Calculated properties

MnAg₂BaBr₈ [No. 2] by r2SCAN+U+rVV10 => in-plane electron mass 3.5 m_0, electron effective mass for density of states calculations 4.4 m_0, conduction band effective density of states Nc at 300 K 2.3e+20 cm⁻³, energy separation to the next conduction band of the same spin 0.08 eV, mh 8.4 m_0, effective hole mass in the layer plane 7.3 m_0
Sb₂O₆S [No. 18] by r2SCAN+rVV10 => in-plane electron mass 0.90 m_0, electron effective mass for density of states calculations 2.8 m_0, conduction band effective density of states Nc at 300 K 1.2e+20 cm⁻³, energy of the next conduction band above the lowest one 0.07 eV, mh 2.4 m_0, effective hole mass in the layer plane 1.9 m_0
Pd2GeO6 [C2/m] by r2SCAN+rVV10 => in-plane electron mass 0.92 m_0, electron effective mass for density of states calculations 1.1 m_0, conduction band effective density of states Nc at 300 K 2.9e+19 cm⁻³, energy of the next conduction band above the lowest one 1.15 eV, mh 2.9 m_0, effective hole mass in the layer plane 2.4 m_0
Sn₂UCl₈ [No. 12] by r2SCAN+rVV10 => in-plane electron mass 3.6 m_0, electron effective mass for density of states calculations 6.8 m_0, conduction band effective density of states Nc at 300 K 4.5e+20 cm⁻³, energy separation to the next conduction band of the same spin 0.00 eV, mh 9.0 m_0, effective hole mass in the layer plane 6.0 m_0
SiSe₂ (silicon diselenide) [No. 14] by r2SCAN+rVV10 => in-plane electron mass 0.79 m_0, electron effective mass for density of states calculations 1.0 m_0, conduction band effective density of states Nc at 300 K 2.6e+19 cm⁻³, energy of the next conduction band above the lowest one 0.15 eV, mh 1.6 m_0, effective hole mass in the layer plane 1.3 m_0
Sn4SI6 [C2/m] by r2SCAN+rVV10 => in-plane electron mass 0.40 m_0, electron effective mass for density of states calculations 0.62 m_0, conduction band effective density of states Nc at 300 K 1.2e+19 cm⁻³, energy of the next conduction band above the lowest one 0.50 eV, mh 0.92 m_0, effective hole mass in the layer plane 0.85 m_0
Cu(IO3)2 [P21/m] by r2SCAN+rVV10 => in-plane electron mass 5.8 m_0, electron effective mass for density of states calculations 3.4 m_0, conduction band effective density of states Nc at 300 K 1.6e+20 cm⁻³, energy separation to the next conduction band of the same spin 0.01 eV, ΔE from CBM to opposite-spin CBM 1.59 eV, mh 7.1 m_0
LuO₂H₂Br [No. 62] by r2SCAN+rVV10 => in-plane electron mass 1.1 m_0, electron effective mass for density of states calculations 1.1 m_0, conduction band effective density of states Nc at 300 K 2.8e+19 cm⁻³, energy of the next conduction band above the lowest one 0.16 eV, mh 2.2 m_0, effective hole mass in the layer plane 1.6 m_0
ScBr4 [C2/m] by r2SCAN+rVV10 => in-plane electron mass 1.2 m_0, electron effective mass for density of states calculations 4.4 m_0, conduction band effective density of states Nc at 300 K 2.3e+20 cm⁻³, energy of the next conduction band above the lowest one 0.75 eV, mh 5.3 m_0, effective hole mass in the layer plane 8.1 m_0
Gd3UO4Br4 [Amm2] by r2SCAN+rVV10 => in-plane electron mass 32 m_0, electron effective mass for density of states calculations 15 m_0, conduction band effective density of states Nc at 300 K 1.4e+21 cm⁻³, energy separation to the next conduction band of the same spin 0.00 eV, mh 10 m_0, effective hole mass in the layer plane 6.7 m_0
BaSb₂F₁₂ (barium hexafluoroantimonate) [No. 2] by r2SCAN+rVV10 => in-plane electron mass 0.82 m_0, electron effective mass for density of states calculations 0.79 m_0, conduction band effective density of states Nc at 300 K 1.8e+19 cm⁻³, energy of the next conduction band above the lowest one 0.89 eV, mh 24 m_0, effective hole mass in the layer plane 18 m_0
CeBiBr6 [C2/m] by r2SCAN+rVV10 => in-plane electron mass 6.7 m_0, electron effective mass for density of states calculations 10 m_0, conduction band effective density of states Nc at 300 K 8.1e+20 cm⁻³, energy separation to the next conduction band of the same spin 0.02 eV, mh* (DOS) 26 m_0, NV (300 K) 3.2e+21 cm⁻³